Na2MgH4 (I4/mmm) by rMS-RPBEl → conventional cell volume (14 atoms) 182.6 Å³
Al<sub>2</sub>AsP (P-4m2) by GFN1-xTB (tight binding) → conventional cell volume (4 atoms) 85.79 Å³, volume per atom 21.45 Å³
TlBiP<sub>2</sub>S<sub>7</sub> (P2<sub>1</sub>/c) by r²SCAN → conventional cell volume 1104 Å³, number of atoms in the cell 44
Hg3Se2Br2 (C2/m) by PBE0 → conventional cell volume 1766 Å³, number of formula units Z 8
Ti2FeIr2CoAl2 (P-4m2) by GGA-PBEsol → conventional cell volume 104.6 Å³, number of formula units Z 1
Hf2AlN3 (Immm) by BEEF-vdW → conventional cell volume (12 atoms) 129.5 Å³
MgPt<sub>3</sub>In<sub>2</sub> (P-3m1) by r²SCAN → conventional cell volume (Z = 1) 102.3 Å³
AgP<sub>2</sub>BiSe<sub>6</sub> (R-3) by PET-MAD-S 1.6+D3(BJ) (machine-learned potential) → conventional cell volume (hexagonal axes, 60 atoms) 1534 Å³
Y<sub>8</sub>Ir (P-3m1) by GGA-PBEsol → conventional cell volume 270.9 Å³, number of atoms in the cell 9, volume per atom 30.10 Å³
LaTl<sub>2</sub>Bi<sub>2</sub> (Cmcm) by r2SCAN+rVV10 → conventional cell volume 635.4 Å³, number of formula units Z 4
TlI3 (Pnma) by r²SCAN → conventional cell volume (Z = 4) 669.0 Å³
KSrI3 (P4/mbm) by PET-OMAD-S (machine-learned potential) → conventional cell volume (10 atoms) 465.7 Å³
Ca<sub>3</sub>VN<sub>3</sub> (Cmcm) by PET-OMat-S (machine-learned potential) → conventional cell volume (Z = 4) 450.4 Å³
V<sub>11</sub>Cr (Cmmm) by r²SCAN → conventional cell volume 318.0 Å³, number of atoms in the cell 24
In<sub>3</sub>Ga<sub>3</sub>N<sub>2</sub>As<sub>4</sub> (P3m1) by r²SCAN → conventional cell volume 252.7 Å³, number of formula units Z 1, volume per atom 21.06 Å³
Zn4S3Se (Pm) by PET-OMat-S (machine-learned potential) → conventional cell volume 168.3 Å³, number of atoms in the cell 8
NdBiSbO4Br (I4/mmm) by MACE-MPA-0 (machine-learned potential) → conventional cell volume 569.0 Å³, number of atoms in the cell 32
Zr8HfTiGa2 intermetallic (I4/mmm) by HSE → conventional cell volume (24 atoms) 513.4 Å³
Sr<sub>4</sub>PbS<sub>5</sub> (I4/mmm) by GGA-PBEsol → conventional cell volume (20 atoms) 530.2 Å³, volume per atom 26.51 Å³
ZnGa<sub>2</sub>SeS<sub>3</sub> (Cm) by SevenNet-0 (machine-learned potential) → conventional cell volume (Z = 2) 314.3 Å³
Ti<sub>2</sub>Co<sub>3</sub>Zn (R-3m) by BEEF-vdW → conventional cell volume (hexagonal axes, 18 atoms) 232.5 Å³
Li<sub>3</sub>PSe<sub>3</sub>S (Cm) by GGA-PBE → conventional cell volume 361.6 Å³, number of atoms in the cell 16
BaCa3Zr4O12 (P-42m) by GGA-PBEsol → conventional cell volume (20 atoms) 268.1 Å³
Sr<sub>2</sub>CaIn<sub>2</sub>As<sub>4</sub> (C2/m) by MACE-MPA-0 (machine-learned potential) → conventional cell volume 506.1 Å³, number of formula units Z 2
Na3LiSe2 (P-4m2) by DFT-LDA → conventional cell volume 136.6 Å³, number of formula units Z 1
Hg<sub>3</sub>S<sub>2</sub>Se (P3m1) by r²SCAN → conventional cell volume 326.3 Å³, number of formula units Z 2
VRhTe (F-43m) by SOGGA → conventional cell volume 220.5 Å³, number of atoms in the cell 12
Sn<sub>3</sub>S<sub>2</sub>Se<sub>4</sub> (Cm) by SevenNet-l3i5+D3(BJ) (machine-learned potential) → conventional cell volume (18 atoms) 451.0 Å³
Cs<sub>3</sub>HoSb<sub>2</sub> (Ibam) by r2SCAN+rVV10 → conventional cell volume 1171 Å³, number of atoms in the cell 24
K<sub>2</sub>Na<sub>8</sub>O<sub>5</sub> (I4/m) by r²SCAN → conventional cell volume 462.0 Å³, number of formula units Z 2
In<sub>2</sub>AlP<sub>3</sub> (P-3m1) by vdW-DF-cx → conventional cell volume (Z = 1) 117.3 Å³
ε-Cu<sub>3</sub>Sn (Pmmn) by DFT-LDA → conventional cell volume 107.3 Å³, number of formula units Z 2